compound  symmetry  system  theory  remark  result
NbVN3  Cmcm  (001) surface  r2SCAN  -  surface formation energy 1.49 J/m2
orthorhombic FeNi<sub>5</sub>Al<sub>2</sub>  Pbam, #55  -  r2SCAN  -  elastic constant C<sub>11</sub> 354 GPa; elastic constant C<sub>12</sub> 75.3 GPa; elastic constant C<sub>13</sub> 157 GPa; elastic constant C<sub>22</sub> 342 GPa; elastic constant C<sub>23</sub> 167 GPa; elastic constant C<sub>33</sub> 255 GPa
W<sub>62</sub>Zr<sub>21</sub>N<sub>17</sub> glass  -  -  r2SCAN  a learned potential made the glass; some cells are partly ordered; this method failed its lab check  thermal conductivity κ at 100 K 1.69 W/mK; thermal conductivity κ at 150 K 2.40 W/mK; thermal conductivity κ at 200 K 3.08 W/mK; thermal conductivity κ at 250 K 3.77 W/mK; thermal conductivity κ at 400 K 5.90 W/mK; thermal conductivity κ at 500 K 7.36 W/mK
rhombohedral Cu<sub>2</sub>ZrBr<sub>6</sub>  R-3, #148  -  r2SCAN+rVV10 shifted to the HSE06 gap  -  refractive index in the long-wavelength limit 2.22; ε<sub>inf</sub> 4.91; optical constant n at 589 nm 2.44; Δn (long-wavelength limit) 0.206; birefringence Δn at 589 nm 0.324; lowest photon energy with direct absorption coefficient α<sub>dir</sub> ≥ 1 μm⁻¹ 2.77 eV
monoclinic MgAu<sub>2</sub>Zn<sub>2</sub>Ga<sub>2</sub>  C2/m, #12  -  r2SCAN  -  elastic constant C<sub>46</sub> -8.5 GPa
NdPt2Si2  P4/nmm  -  r2SCAN  -  bulk modulus B 161 GPa
KSrP  P4/nmm  -  PBEsol  -  ΔE<sub>f</sub> -0.70 eV atom⁻¹
Sc2CrC2  C2/m  (001) surface, 5.5 Å film  PBEsol  -  DOS near E<sub>F</sub> (about ±0.2 eV) 0.738 states/eV per atom
La<sub>0.44</sub>Zr<sub>0.32</sub>Al<sub>0.24</sub>O<sub>1.07</sub>N<sub>0.39</sub> glass  -  -  r2SCAN+rVV10  a learned potential made the glass  mass density ρ<sub>m</sub> 5.403 g/cm^3; modulus of elasticity in tension 98.111 GPa; mean coordination of the cations 5.684; mean bond length ⟨d⟩ 2.261 Å; ΔE<sub>form</sub> -3.008 eV atom⁻¹
RhGeTe  Pbca  Sb on Te's site  r2SCAN with HSE06 band edges  -  (0/−1) acceptor level above the valence band 0.08 eV; (0/−1) acceptor level below the conduction band 0.58 eV
orthorhombic CoGaGe  Pnma, #62  -  r2SCAN  -  DOS near E<sub>F</sub> (about ±0.4 eV) 0.561 states/eV per atom
NaLiNi(PO4)F  P21/c  -  HSE06  -  calculated E<sub>g</sub> (direct) 5.95 eV
tetragonal TiCoAl<sub>2</sub>  P4/mmm, #123  -  r2SCAN  -  calculated energy band gap 0.00 eV
tetragonal BaSr<sub>4</sub>Ti<sub>5</sub>O<sub>15</sub>  P4/mmm, #123  oxygen vacancy, 2h site at (0.5, 0.5, 0.2)  r2SCAN with HSE06 band edges  further charges may be stable; The perfect crystal gains by a distortion that a defect or a carrier set off in another calculation, so it is probably unstable at 0 K, and these numbers are for the undistorted form  (+2/+1) double donor level above the valence band 3.29 eV; (+2/+1) double donor level below the conduction band 0.00 eV; (+1/0) donor level above the valence band 3.29 eV; (+1/0) donor level below the conduction band 0.00 eV
cubic IrPTe  P2<sub>1</sub>3, #198  electrons  HSE06+SOC  -  (PF/τ)_max (900 K, abs(S) ≥ 100 μV/K) 18 ×10¹⁰ W/(m K² s)
CaInGaBi  Pmmm  -  r2SCAN+rVV10  -  nearest-neighbour bond length d(Ca–Bi) 3.23 Å; nearest-neighbour bond length d(In–Ga) 3.23 Å